Simulation summary

[r2SCAN with HSE06 band edges] SiB3 [Imma], In on Si's site, site 8h at 0 0.15 0.0: (+/0) charge transition level above the VBM = 0.79 eV, (+/0) charge transition level below the CBM = 1.39 eV, (0/−) charge transition level above the VBM = 1.49 eV, (0/−) charge transition level below the CBM = 0.69 eV
[HSE06 hybrid DFT] huntite-type neodymium gallium borate, silicon-for-boron substitution (SiB), Wyck. 9e, frac. coords [0.44, 0, 0.5] (remark: 4f levels left out): (+/−) charge transition level above the VBM = 4.95 eV, (+/−) charge transition level below the CBM = 1.69 eV
[HSE06 hybrid DFT] zirconium pyrophosphate (ZrP2O7) [Pnnm, no. 58], carbon-for-oxygen substitution (CO), Wyck. 2c, x/a = 0, y/b = 0.5, z/c = 0 (remark: further charges may be stable; The perfect crystal gains by a distortion that a defect or a carrier set off in another calculation, so it is probably unstable at 0 K, and these numbers are for the undistorted form): (2+/0) charge transition level above the VBM = 2.29 eV, (2+/0) charge transition level below the CBM = 3.78 eV, (0/−) charge transition level above the VBM = 3.83 eV, (0/−) charge transition level below the CBM = 2.24 eV, (−/2−) charge transition level above the VBM = 4.84 eV, (−/2−) charge transition level below the CBM = 1.23 eV
[HSE06 hybrid DFT] pyrochlore lutetium stannate, vacant tin site (VSn): (4+/3+) charge transition level above the VBM = 0.21 eV, (4+/3+) charge transition level below the CBM = 4.21 eV, (0/−) charge transition level above the VBM = 2.09 eV, (0/−) charge transition level below the CBM = 2.32 eV
[HSE06 hybrid DFT] Ba1 Cl1 O2 Sb1 [Cmcm, no. 63], tellurium-for-antimony substitution (TeSb): (+/0) charge transition level above the VBM = 2.74 eV, (+/0) charge transition level below the CBM = 1.24 eV, (0/−) charge transition level above the VBM = 2.75 eV, (0/−) charge transition level below the CBM = 1.23 eV, (−/3−) charge transition level above the VBM = 3.28 eV, (−/3−) charge transition level below the CBM = 0.71 eV
[r2SCAN with HSE06 band edges] BeCdGe2P4 [I-4], P vacancy (remark: further charges may be stable): (0/−) charge transition level above the VBM = 0.72 eV, (0/−) charge transition level below the CBM = 0.99 eV
[r2SCAN with HSE06 band edges] La2 O6 W1 [Pmn2_1, no. 31], vacant tungsten site (VW), crystallographic site 2a located at 0, 0.25, 0.52: (2−/4−) charge transition level above the VBM = 2.20 eV, (2−/4−) charge transition level below the CBM = 2.14 eV, (4−/6−) charge transition level above the VBM = 2.89 eV, (4−/6−) charge transition level below the CBM = 1.45 eV
[HSE06 hybrid DFT] ScNbO4 [Pnc2], O vacancy, site 4c at 0.19 0.21 0.29 (remark: further charges may be stable): (2+/+) charge transition level above the VBM = 3.47 eV, (2+/+) charge transition level below the CBM = 1.45 eV, (+/0) charge transition level above the VBM = 4.19 eV, (+/0) charge transition level below the CBM = 0.72 eV
[r2SCAN+rVV10 with HSE06 band edges] In2 Se4 Te1 [I4/m, no. 87], bromine-for-selenium substitution (BrSe): (+/−) charge transition level above the VBM = 1.40 eV, (+/−) charge transition level below the CBM = 0.66 eV
[r2SCAN with HSE06 band edges] Hf7 O16 Ti1 [P1, no. 1], vacant titanium site (VTi): (+/0) charge transition level above the VBM = 1.09 eV, (+/0) charge transition level below the CBM = 3.66 eV, (0/−) charge transition level above the VBM = 1.58 eV, (0/−) charge transition level below the CBM = 3.17 eV, (3−/4−) charge transition level above the VBM = 1.90 eV, (3−/4−) charge transition level below the CBM = 2.84 eV
[HSE06 hybrid DFT] Ba3 Hf2 O7 [I4/mmm, no. 139], niobium-for-hafnium substitution (NbHf): (+/0) charge transition level above the VBM = 3.71 eV, (+/0) charge transition level below the CBM = 1.48 eV, (0/−) charge transition level above the VBM = 4.50 eV, (0/−) charge transition level below the CBM = 0.69 eV, (−/2−) charge transition level above the VBM = 4.92 eV, (−/2−) charge transition level below the CBM = 0.26 eV
[HSE06 hybrid DFT] monoclinic zinc metasilicate pyroxene, lithium-for-zinc substitution (LiZn), Wyck. 4e, frac. coords [0, 0.77, 0.25] (remark: further charges may be stable): (0/−) charge transition level above the VBM = 0.83 eV, (0/−) charge transition level below the CBM = 4.72 eV
[r2SCAN+rVV10 with HSE06 band edges] CdInPSe [R3m], Sn on In's site: (+/0) charge transition level above the VBM = 1.35 eV, (+/0) charge transition level below the CBM = 0.01 eV
[r2SCAN with HSE06 band edges] cubic cadmium sulfide [F-43m, no. 216], vacant cadmium site (VCd) (remark: further charges may be stable): (4+/2+) charge transition level above the VBM = 0.13 eV, (4+/2+) charge transition level below the CBM = 1.98 eV, (−/2−) charge transition level above the VBM = 1.16 eV, (−/2−) charge transition level below the CBM = 0.94 eV
[r2SCAN with HSE06 band edges] Cd4 S5 Zn1 [R3m, no. 160], sulfur-on-cadmium antisite defect (SCd), crystallographic site 3a located at 0, 0, 0.2: (−/2−) charge transition level above the VBM = 1.96 eV, (−/2−) charge transition level below the CBM = 0.24 eV
[HSE06 hybrid DFT] rubidium hydrogen sulfate (RbHSO4) [Pc, no. 7], fluorine-for-oxygen substitution (FO), crystallographic site 2a located at 0.84, 0.49, 0.94: (+/−) charge transition level above the VBM = 3.65 eV, (+/−) charge transition level below the CBM = 3.72 eV
[r2SCAN with HSE06 band edges] zinc gallate (ZnGa2O4) [Imma, no. 74], fluorine-for-oxygen substitution (FO), Wyckoff position 8h (0, 0.01, 0.24): (+/0) charge transition level above the VBM = 3.34 eV, (+/0) charge transition level below the CBM = 0.03 eV
[r2SCAN with HSE06 band edges] F1 Mg2 N1 [I4_1/amd, no. 141], interstitial magnesium (Mg_{i}) (remark: further charges may be stable): (2+/0) charge transition level above the VBM = 3.32 eV, (2+/0) charge transition level below the CBM = 0.28 eV
[r2SCAN with HSE06 band edges] La1 O1 P1 Zn1 [P4/nmm, no. 129], phosphorus-on-oxygen antisite defect (PO): (3+/+) charge transition level above the VBM = 0.65 eV, (3+/+) charge transition level below the CBM = 0.78 eV, (+/−) charge transition level above the VBM = 0.99 eV, (+/−) charge transition level below the CBM = 0.44 eV
[r2SCAN meta-GGA] InGaZnO4 [P2/m], Hf on In's site next to a vacancy of Ga, an ordered alloy (remark: Hf_In–v_Ga(+2) can rearrange into a lower defect; the host may rearrange around Hf_In–v_Ga(+2); the host may rearrange around Hf_In–v_Ga(+1); Hf_In–v_Ga can rearrange into a lower defect): (2+/+) charge transition level above the VBM = -0.03 eV
[HSE06 hybrid DFT] AgZnVO4 [I-4], substitutional Nd on the Ag site (remark: further charges may be stable; 4f levels left out): (2+/0) charge transition level above the VBM = 2.18 eV, (2+/0) charge transition level below the CBM = 1.58 eV
[r2SCAN+rVV10 with HSE06 band edges] Mg2 Se1 Te1 [I-42d, no. 122], nitrogen-for-selenium substitution (NSe) (remark: further charges may be stable): (0/−) charge transition level above the VBM = 0.79 eV, (0/−) charge transition level below the CBM = 2.48 eV
[PBE0] sinoite (disilicon dinitride oxide), vacancy-oxygen pair (VSi–ON) (remark: O_N–v_Si can rearrange into a lower defect): (+/0) charge transition level above the VBM = 1.74 eV, (0/−) charge transition level above the VBM = 2.38 eV, (−/2−) charge transition level above the VBM = 3.51 eV
[HSE06 hybrid DFT] Mo2Se3S [P3m1], F on Se's site, site 1a at 0 0 0.62: (+/0) charge transition level above the VBM = 0.68 eV, (+/0) charge transition level below the CBM = 0.54 eV